DFT results

compound; space group; case; method; surface ionization energy [eV]
Ag₂AsS₄Tl(001) surface; I222, #23; 12.1 Å thick; WC; 5.27